Simulation summary

| crystal | space group | method | result |
|---|---|---|---|
| SrSiF6 | Fm-3m | SevenNet-0 (machine-learned potential) | cell volume (Z = 4) 567.9 Å³ |
| CsCo6Ge8 | P6/mmm | r²SCAN | cell volume (Z = 1) 274.5 Å³; volume per atom 18.30 Å³ |